* TiNbNi6 (Pmm2), (021) surface, no spin: DFT (r2SCAN) surface energy per unit area 2.54 J/m^2
* (211) cubic pyrochlore calcium pyroniobate surface: DFT (r2SCAN) surface energy per unit area 1.74 J/m^2
* (101) Au5InSi surface (#123): DFT (r2SCAN) surface energy per unit area 0.67 J/m^2
* TlSe-type InGaTe2 (I4/mcm), (110) surface, ending in half a plane of In over Te: r²SCAN+rVV10 surface energy per unit area 0.29 J/m^2
* (100) Ca2Y6SbSe7 surface (#225): DFT (PBEsol) surface energy per unit area 0.56 J/m^2
* NaSr3 (Pm-3m), (211) surface: DFT (r2SCAN) surface energy per unit area 0.37 J/m^2
* (11-26) Ti3SiB4 surface (#187): DFT (PBEsol) surface energy per unit area 3.13 J/m^2
* (11-2) BaPdF5 surface (#15): DFT (r2SCAN) surface energy per unit area 0.38 J/m^2
* (0001) Sr2F5 surface (#160): DFT (r2SCAN) surface energy per unit area 0.31 J/m^2
* (02-21) Ti6NbV7S26 surface (#147): DFT (r2SCAN) surface energy per unit area 0.41 J/m^2
* (001) Na7VO6 surface (#33): DFT (r2SCAN) (remark: may be polar) surface energy per unit area 0.49 J/m^2
* (11-1) lithium aluminium hydride surface (#13): DFT (r2SCAN) surface energy per unit area 0.34 J/m^2
* C3O6N8 (P21212), (120) surface: r²SCAN+rVV10 surface energy per unit area 0.17 J/m^2
* UReB4 (Cmmm), (010) surface, 13.9 Å film: SevenNet-0 (machine-learned potential) surface energy per unit area 1.98 J/m^2
* (101) Ba4AuGa surface (#123), terminated by 2 Ba over AuGa: r²SCAN+rVV10 surface energy per unit area 0.65 J/m^2
* (101) Th3OsPt2 surface (#62): DFT (r2SCAN) surface energy per unit area 1.13 J/m^2
* (212) Ta2OsB2 surface (#128): DFT (r2SCAN) surface energy per unit area 2.98 J/m^2
* (31-1) BiNi2MoO4NF2 surface (#8): r²SCAN+rVV10 surface energy per unit area 0.87 J/m^2
* (001) Zn2VO4 surface (#91): DFT (r2SCAN) surface energy per unit area 0.99 J/m^2
* (103) YNiSn3 surface (#139), no spin: DFT (r2SCAN) surface energy per unit area 0.88 J/m^2
* (001) CoBe3O surface (#115), no spin: DFT (PBEsol) surface energy per unit area 3.07 J/m^2
* (0001) yttrium fluoride surface (#165): DFT (r2SCAN) surface energy per unit area 0.62 J/m^2
* (10-2) stannous phosphate surface (#14), terminated by O over O and 2 Sn: DFT (r2SCAN) surface energy per unit area 0.18 J/m^2
* BaPtNiAl5 (Imm2), (100) surface, 4.1 Å film: DFT (r2SCAN) surface energy per unit area 1.21 J/m^2
* (10-10) ZnNiPdF6 surface (#163), terminated by ZnF2 (out of ZnNiF4) over NiF2 (out of ZnNiF4) and Pd2F4: r²SCAN+U surface energy per unit area 0.98 J/m^2
* ZrTiIr (Pnma), (100) surface: DFT (r2SCAN) surface energy per unit area 2.14 J/m^2
* Ba2Sb2O7 (Imma), (110) surface: DFT (r2SCAN) surface energy per unit area 0.86 J/m^2
* (110) HfZr2Mn8Al surface (#8): DFT (r2SCAN) surface energy per unit area 1.86 J/m^2
* (11-20) CaNi4B surface (#191), no spin: DFT (PBEsol) surface energy per unit area 2.07 J/m^2
* (211) Ti2FeCo3Sn2 surface (#224): DFT (r2SCAN) surface energy per unit area 2.12 J/m^2
* (001) Ag2CuSbSe4 surface (#121): r²SCAN+rVV10 surface energy per unit area 0.41 J/m^2
* (013) MgAlCrO4 spinel surface (#74), terminated by half a plane of Cr over 2 O: r²SCAN+U surface energy per unit area 2.09 J/m^2